DFT results

Within DFT (r2SCAN), Fe5Sb4 (iron antimonide) [Imm2] is found to have a d ln μ/d ln V of the magnetic moment μ of 0.93 and a bulk modulus of 95.8 GPa.